Simulation summary

According to PBE0, a pair made of a Mg-for-Si substitution and a C-for-Si substitution in alpha-quartz SiO2 (remark: the host may rearrange around C_Si–Mg_Si(+1); C_Si–Mg_Si can rearrange into a lower defect) has a (1+/0) thermodynamic transition level above the valence band edge of 1.62 eV.
At the DFT (LDA) level, a free-standing 2D crystal of trigonal Sn2ZrS6 in No. 162 (1 ML) shows a cleavage energy Ecl of 0.3 J m-2.
According to r2SCAN+rVV10, C2H10Br2N4OS2 in P2/c has a bulk modulus B of 15 GPa.
At the DFT-r2SCAN level, tetragonal Al2AgCr in No. 123 shows an ε′(633 nm) of 5.7 and an absorptive part ε2 of the complex permittivity for 633 nm light of 19.
At the DFT-r2SCAN level, Ba3Ga2Sn4 in C2/m (remark: metallic, and in good metals electrons carry most of the heat) shows a ratio of bulk modulus to shear modulus of 1.42, a speed of longitudinal sound waves of 3.62 km/s, a sound velocity vT (shear mode) of 2.18 km/s, a Debye-averaged speed of sound of 2.41 km/s, a θD of 223 K and a lower limit of lattice thermal conductivity of 0.43 W/mK.
At the DFT-r2SCAN level, orthorhombic Sn5MgCa in No. 65 shows a ρλ figure of merit along the worst transport axis of 19.4 ×10⁻¹⁶ Ω m².
At the DFT-PBEsol level, cubic SrSiF6 in No. 225 shows a ΔHf of -3.5 eV per atom.
At the DFT-HSE06 level, C14H18Cl2N2 in C2 shows a theoretical smallest valence-to-conduction band separation at the same k-point of 5.03 eV and a theoretical Eg (with SOC) of 4.81 eV.